DFT results

crystal & space group & theory & remark & result \\
\hline
Na$_3$Sr$_3$VAs$_4$ & P6$_3$mc, no. 186 & DFT (r2SCAN) & - & total magnetic moment 2.00 μB per formula unit \\
diaspore (AlO(OH)) & Pnma, no. 62 & r²SCAN+rVV10 & - & magnetic moment 0.00 μB/formula unit \\
HfTiW$_4$ & F$\bar{4}$3m, no. 216 & DFT (r2SCAN) & - & total magnetic moment 0.00 μB per formula unit \\
CsNaAs$_2$ & P2$_1$2$_1$2$_1$, no. 19 & DFT (r2SCAN) & - & total magnetic moment per formula unit 0.00 μB \\
CoCu$_2$ & P$\bar{3}$m1, no. 164 & OFR2 & - & magnetic moment 1.55 μB/formula unit \\
Mn$_2$FeRh$_3$Si$_2$ & R3m, no. 160 & DFT (r2SCAN) & - & M$_{tot}$ per f.u. 9.1 μB \\
Li2TlCa4InO8 & P2 & r²SCAN+rVV10 & - & magnetic moment per formula unit 0.00 μB \\
CaMnF5 & Immm & r²SCAN+U & the magnetic order is undecided & total spin moment 4.00 μB per formula unit \\
SmRh & Pm-3m & hybrid DFT (HSE06) & other calculations of this phase find no net moment & magnetic moment per formula unit 5.88 μB \\
NaScTe$_2$ & P6$_3$/mmc, no. 194 & r²SCAN+rVV10 & - & total spin moment 0.00 μB per formula unit \\
Nb$_2$MnRu$_3$ & P4/mmm, no. 123 & DFT (r2SCAN) & another spin order may be lower & net moment 4.60 μB/formula unit \\
galena (PbS) & - & HSE06+D3 & - & total magnetic moment 0.00 μB per formula unit \\
Cs$_2$NbF$_6$ & Cmcm, no. 63 & DFT (r2SCAN) & - & magnetic moment 1.00 μB per formula unit \\
Cu$_2$Si$_2$O$_5$ & P2$_1$, no. 4 & DFT (r2SCAN) & - & total magnetic moment 0.00 μB per formula unit \\
LuMgTi$_4$Co$_6$ & I4/mmm, no. 139 & DFT (r2SCAN) & doubtful; another spin order may be lower & magnetic moment per formula unit 3.13 μB \\
ThB$_{12}$ & Fm$\bar{3}$m, no. 225 & DFT (r2SCAN) & - & total spin moment per formula unit 0.00 μB \\
Sc$_3$Zr$_2$TiCo$_6$ & Cmmm, no. 65 & TM & another spin order may be lower & magnetic moment 3.56 μB per formula unit \\
LaLu3O6 & Pmc21 & DFT (PBE) & - & total magnetic moment per formula unit 0.00 μB \\
Be$_7$H$_4$Te$_5$ & P3, no. 143 & r²SCAN+rVV10 & - & total magnetic moment 0.00 μB per formula unit \\
Mn$_4$CoGa & Pmn2$_1$, no. 31 & DFT (r2SCAN) & - & total magnetic moment 0.00 μB per formula unit \\
Fe$_2$Si & P$\bar{3}$m1, no. 164 & AM05 & other calculations of this phase find no net moment & total magnetic moment 2.01 μB per formula unit \\
La$_{12}$AlGe$_8$Si$_3$ & Amm2, no. 38 & DFT (r2SCAN) & - & total spin moment 0.00 μB per formula unit \\
Heusler NbCo2Al & Fm-3m & AM05+SOC & - & net magnetic moment 1.96 μB/formula unit \\
RbSrBi & P63/mmc & DFT (r2SCAN) & - & total magnetic moment 0.00 μB/formula unit \\